* K₂Ni(NO₃)₄ in Cc, No. 9: r²SCAN+U energy above the ground-state hull 0.0 meV per atom, volumetric mass density 2.42 g/cm^3
* CuGa in Pnma: DFT (r2SCAN) lightness in the CIE L*a*b* color space 87, CIELAB red-green coordinate a* 0.00, CIELAB yellow-blue coordinate b* -3, metric chroma C*_ab 3
* VAgAl in P4/nmm: DFT (r2SCAN) formation energy per atom -0.17 eV atom⁻¹
* Ag₂HgSnSe₄ in Pmn2₁, No. 31: r²SCAN + spin-orbit coupling (remark: The undoped crystal's own electrons and holes change the coefficient by 10 μV/K or more up to 10¹⁹ per cm³ at 300 K, up to 10²⁰ at 600 K and up to 10²⁰ at 900 K, and the second set's often at heavier doping and lower temperature too. Those values, of which some even have their sign reversed, hang on the gap, and on giving electrons and holes the same relaxation time. r2SCAN usually makes a gap too narrow. HSE06 gives these bands a gap of 0.41 eV) undoped Seebeck coefficient at 300 K -47 μV/K, undoped Seebeck coefficient at 600 K -55 μV/K, undoped Seebeck coefficient at 900 K -58 μV/K